First-principles data

Q: What does DFT (PBEsol) give for Fe₁₄MnCo [I4/mmm]?
A: The mean atomic volume is 10.9 Å³ per atom.

Task: estimate the r2SCAN+rVV10 result for Pd₃VTe₄ [R3m].
Answer: mean Bader atomic volume of palladium 22.3 Å³, mean Bader atomic volume of vanadium 11.6 Å³ and mean Bader atomic volume of tellurium 33.4 Å³

Q: What does r2SCAN + SOC give for electrons in Ba2Mg2As2O [C2/m]?
A: The Seebeck coefficient (1e+18 cm⁻³ doping, 900 K) is -537 μV K⁻¹, the Seebeck coefficient (1e+19 cm⁻³ doping, 900 K) is -341 μV K⁻¹, the Seebeck coefficient (1e+20 cm⁻³ doping, 900 K) is -165 μV K⁻¹ and the Seebeck coefficient (1e+21 cm⁻³ doping, 900 K) is -81 μV K⁻¹.

Task: estimate the r2SCAN+rVV10 result for Li₅Zr₃Se₈(011̄5) [R3̄m].
Answer: specific surface energy 0.60 J m-2

Q: What does PET-OMAD-S (machine-learned potential) give for Si₃CGe₂ [I4̄m2] (-2.4% axial strain in the [110] direction) (remark: without LO-TO splitting)?
A: The highest phonon wavenumber at q = 0 (without LO–TO splitting) is 581 cm-1.

Task: estimate the r2SCAN meta-GGA result for B33 ZrNi [Cmcm].
Answer: ρλ product along the least favorable axis 20.0 ×10⁻¹⁶ Ω m²

Task: estimate the r2SCAN, harmonic result for CaCd₂BeO₄ [I4̄2m].
Answer: lowest zone-center optical phonon frequency from r2SCAN (imaginary modes shown as negative) 111 cm-1, max. phonon frequency at q = 0 (r2SCAN, without NAC) 628 cm-1, lowest r2SCAN vibrational frequency among modes that double the unit cell (negative for an imaginary mode) -26 cm-1, phonon ω_min (r2SCAN, negative if imaginary, else 0) -26 cm-1 and highest phonon frequency calculated with r2SCAN 730 cm-1

Q: What does r2SCAN+rVV10 give for PdInTe₄ [C2/m]?
A: The Pd 4d PDOS at E_F (states/eV/Pd atom) is 0.26, the In 5s PDOS at E_F (states/eV/In atom) is 0.040, the In 5p PDOS at E_F (states/eV/In atom) is 0.12, the Te 5s PDOS at E_F (states/eV/Te atom) is 0.025 and the Te 5p PDOS at E_F (states/eV/Te atom) is 0.54.